Simulation summary

Ta2HfGe [#141] was studied in DFT (PBE), where its volume of the unit cell equals 595.5 Å³ and its number of formula units Z equals 8. MoTi2Si2N6 [#194] was studied in DFT (r2SCAN), where its cell volume V equals 224.4 Å³, its number of formula units Z equals 2 and its volume per atom equals 10.20 Å³. Within r²SCAN+rVV10, BeIBr [#46] is found to have a unit-cell volume of 367.7 Å³ and a number of atoms in the cell of 12. Within vdW-DF-C09, osbornite (titanium(III) nitride) is found to have a unit cell volume of 75.26 Å³, a number of atoms in the cell of 8 and a volume per atom of 9.407 Å³. MgZnRh2N2 [P4/mmm] was studied in SG4, where its cell volume equals 70.65 Å³ and its number of formula units Z equals 1. Within r²SCAN+D4, Cu2LuMg [#225] is found to have a volume of the unit cell of 272.7 Å³ and a number of atoms in the cell of 16. BaAgSnTe3 [P21/m] was studied in r²SCAN+rVV10, where its cell volume V (12 atoms) equals 392.9 Å³. Within r²SCAN+U, FeNaCs2F6 [#164] is found to have a unit cell volume (Z = 1) of 192.1 Å³. Within DFT (PBEsol), Ag4CuNi6Ir [#44] is found to have a unit cell volume (Z = 2) of 308.4 Å³ and a volume per atom of 12.85 Å³. Mn4ZrSc [#216] was studied in AM05, where its volume of the conventional unit cell (24 atoms) equals 324.7 Å³ and its volume per atom equals 13.53 Å³. Within DFT (r2SCAN), AlTaZrC [#186] is found to have a volume of the conventional unit cell (8 atoms) of 125.0 Å³. Within DFT (r2SCAN), α-Fe2O3 [R-3c] is found to have a unit cell volume (hexagonal axes, 30 atoms) of 309.4 Å³ and a volume per atom of 10.31 Å³. Within PET-OMat-S (machine-learned potential), Al4CuNi5 [#123] is found to have a volume of the unit cell of 118.5 Å³ and a number of formula units Z of 1. Within PET-OMat-S (machine-learned potential), SnFe6GeC2 [#123] is found to have a unit cell volume of 107.7 Å³ and a number of formula units Z of 1. Within MACE-MPA-0 (machine-learned potential), Zn4SeS3 [#215] is found to have a cell volume of 168.4 Å³ and a number of formula units Z of 1. Pt2LaSi2 [#139] was studied in MACE-MPA-0 (machine-learned potential), where its unit cell volume (Z = 2) equals 184.4 Å³. Within DFT (r2SCAN), Ir2B [#194] is found to have a conventional cell volume of 71.04 Å³ and a number of formula units Z of 2. Within rVV10, LaYIrPd [F-43m] is found to have a unit cell volume of 368.7 Å³, a number of atoms in the cell of 16 and a volume per atom of 23.04 Å³. Within EAM (force field), Cu2AgCo2 [#12] is found to have a volume of the unit cell of 128.7 Å³, a number of formula units Z of 2 and a volume per atom of 12.87 Å³. AuRb2Br [#63] was studied in r²SCAN+rVV10, where its unit cell volume equals 603.0 Å³ and its number of atoms in the cell equals 16. Within hybrid DFT (HSE06), WLuBa2O6 [#12] is found to have a unit cell volume of 287.6 Å³ and a number of atoms in the cell of 20. PdCu5Ir4 [#10] was studied in PET-MAD-S 1.6 (machine-learned potential), where its unit cell volume equals 131.8 Å³ and its number of atoms in the cell equals 10. Within N12, Nb2Al [Fmmm] is found to have a unit cell volume of 202.8 Å³, a number of atoms in the cell of 12 and a volume per atom of 16.90 Å³. Ti3ZrN4 [#65] was studied in DFT (PBE), where its cell volume equals 164.4 Å³ and its number of atoms in the cell equals 16.